First-principles data

Within HSE06 + SOC, electron transport in tetragonal ZnBe3O4 in #121 is found to have a highest power factor over relaxation time (300 K) of 2.8 ×10¹⁰ W/(m K² s), a highest power factor over relaxation time (600 K) of 7.7 ×10¹⁰ W/(m K² s) and a highest power factor over relaxation time (900 K) of 14 ×10¹⁰ W/(m K² s).
Within r2SCAN+U, monoclinic AcCo4O8 in #12 is found to have a mean Bader charge (Co) of 1.53 e, a mean Bader charge (Ac) of 2.41 e and a mean Bader charge (O) of -1.07 e.
monoclinic Ba3PtIn in #12 was studied in r2SCAN, where its mean Bader charge (Ba) equals 1.07 e, its mean Bader charge (Pt) equals -1.68 e and its mean Bader charge (In) equals -1.52 e.
Hf-site Nb in triclinic ordered Hf0.875Zr0.125O2 in #1 (Wyck. 1a, frac. coords. 0.02 0.02 0.5) was studied in r2SCAN with HSE06 band edges, where its zero phonon line (hole capture at charge 0) equals 3.75 eV, its relaxation energy (hole capture at charge 0) equals 0.92 eV, its mean phonon energy (hole capture at charge 0) equals 74 meV, its lower bound on the Huang Rhys factor (hole capture at charge 0) equals 12.5 and its emission peak if radiative (hole capture at charge 0) equals 2.84 eV.
tetragonal ordered Cd0.5Zn0.5SnSb2 in #82 was studied in r2SCAN+rVV10, where its hydrostatic bulk modulus equals 47.2 GPa.
the P4_2/nmc ZrO2(101)/P-3m1 MgCl2(0001) heterojunction was studied in r2SCAN+rVV10 with HSE06 band edges, where its valence offset (film less substrate) equals 1.27 eV and its conduction offset (film less substrate) equals -0.0404 eV.
triclinic C13H13F3N2O2 in #2 was studied in r2SCAN+rVV10, where its nearest neighbours (H–N) equals 1.02 Å, its nearest neighbours (C–H) equals 1.08 Å, its nearest neighbours (C–O) equals 1.23 Å, its nearest neighbours (C–F) equals 1.35 Å, its nearest neighbours (C–N) equals 1.37 Å and its nearest neighbours (C–C) equals 1.39 Å.
Within r2SCAN+rVV10, triclinic C30H16N4 in #2 is found to have a nearest neighbours (C–H) of 1.08 Å, a nearest neighbours (C–N) of 1.16 Å and a nearest neighbours (C–C) of 1.35 Å.
rhombohedral ScZr3Mo8 in #160 was studied in r2SCAN, where its volume equals 18.2 Å³ per atom.
Within r2SCAN+rVV10, P-3m1 Ag2F(10-10) grown on Fm-3m Pd(100) is found to have a work of separation of 1.82 J/m², a shortest distance across of 2.26 Å and a contact potential of -0.15 eV.
TiCo in Pm-3m (-3.6% uniaxial strain along [111]) was studied in LDA (VWN) (remark: doubtful), where its largest spin moment on one atom equals 0.000 μB.
rhombohedral Ti3Os2C2 in #166 was studied in r2SCAN, where its volume equals 12.2 Å³ per atom.
Within r2SCAN, lacunar spinel GaTa4Se8 is found to have a states at the Fermi level of 0.56 per eV per atom.
Within r2SCAN+rVV10, orthorhombic AlAsS4 in #23 is found to have a distance to the next valence band of 0.50 eV.
tetragonal iron distannide (FeSn2) in #140 (at T = 300 K) was studied in r2SCAN (remark: metallic, and in good metals electrons carry most of the heat; the lattice part leaves out scattering by electrons, so may be too high), where its electronic thermal conductivity by Wiedemann Franz at 300 K (PBEsol) equals 21 W/(m K), its lattice thermal conductivity (a) equals 4.7 W/(m K), its lattice thermal conductivity (b) equals 4.7 W/(m K) and its lattice thermal conductivity (c) equals 6.2 W/(m K).
cubic Na6SnCl8 in #225 was studied in r2SCAN+rVV10, where its field gradient Vzz (Na) equals 0.099 ×10²¹ V/m², its field gradient's asymmetry (Na) equals 0.64, its quadrupole coupling size (Na) equals 0.248 MHz, its highest NQR line (Na) equals 0.132 MHz and its field gradient Vzz (Sn) equals 0.00 ×10²¹ V/m².